r2SCAN+U run on Lu0.75Y0.25NiO3 in P21/c, random alloy finished: heat of formation = -2.49 eV/atom
r²SCAN run on ordered ZnGe0.5Si0.5N2 in No. 82 finished: largest linear electro-optic coefficient = 0.52 pm/V, maximum electro-optic figure of merit n³r = 6.13 pm/V, maximum n³r/ε with ε along the applied field = 0.64 pm/V
r2SCAN+rVV10 run on Cs2SnTe3 in No. 2 finished: shortest Sn–Te bond length = 2.69 Å, shortest Cs–Te bond length = 3.78 Å
optPBE-vdW run on LaSiAl in No. 194, fixed LaGaAl cell (remark: doubtful) finished: DOS within ~0.2 eV of EF = 0.366 states/eV per atom
r²SCAN run on Ba2Cu3Ge5 in No. 72 finished: Ba 5d projected DOS at the Fermi level (states/eV per Ba atom) = 0.28, Cu 3d projected DOS at the Fermi level (states/eV per Cu atom) = 0.11, Ge 4s projected DOS at the Fermi level (states/eV per Ge atom) = 0.042, Ge 4p projected DOS at the Fermi level (states/eV per Ge atom) = 0.34
LDA run on PbZn7O8 in No. 156, biaxially strained by +4.5% in the (0001) plane, cell otherwise fixed finished: calculated direct band gap = 1.897 eV
GGA-PBEsol run on Al2SiS in I-42d, (110) surface, 7.8 Å film finished: surface electron affinity = 4.47 eV
r2SCAN+rVV10 run on C8H16CuN8Ni in No. 2 finished: occupation n_3d per Cu atom = 9.3, normalized first moment of the occupied Cu 3d projected density of states about the VBM = -2.21 eV, occupation n_3d per Ni atom = 8.6, normalized first moment of the occupied Ni 3d projected density of states about the VBM = -2.04 eV, occupation n_2p per C atom = 2.7, normalized first moment of the occupied C 2p projected density of states about the VBM = -5.21 eV
r²SCAN run on KNaNbF6 in No. 15 finished: average Bader volume of K = 20.9 Å3, average Bader volume of Na = 8.2 Å3, average Bader volume of Nb = 10.6 Å3, average Bader volume of F = 17.9 Å3
r2SCAN+rVV10 on a learned potential's paths run on Ti3Te4 in C2/m, Te migration by the vacancy mechanism, path: the easiest that leads in all three directions finished: 3D migration barrier = 2.10 eV
r²SCAN run on Pd12PtIn3 in P4/mmm finished: D(EF) = 0.94 per eV per atom
SOGGA run on In in No. 166 finished: DOS within ~0.2 eV of EF = 0.460 states/eV per atom, mean Fermi velocity ⟨vF⟩ = 12.42 10⁵ m/s
HSE run on RaLuFe4O7 in No. 1 finished: calculated minimum direct energy gap = 2.18 eV, calculated band gap with SOC = 2.11 eV
r²SCAN run on La6IrPt5 in C2/m finished: average Bader volume of La = 21.6 Å3, average Bader volume of Ir = 31.7 Å3, average Bader volume of Pt = 32.1 Å3
r2SCAN+rVV10 run on C16H15BrN2OS2 in P-1 finished: average QTAIM charge of C = 0.08 e, average QTAIM charge of H = 0.09 e, average QTAIM charge of O = -1.16 e, average QTAIM charge of N = -0.81 e, average QTAIM charge of S = 0.14 e, average QTAIM charge of Br = -0.10 e
r²SCAN run on LiAl(SeO4)2 in No. 12 finished: shortest Se–O bond length = 1.60 Å, shortest Al–O bond length = 1.85 Å, shortest Li–O bond length = 1.98 Å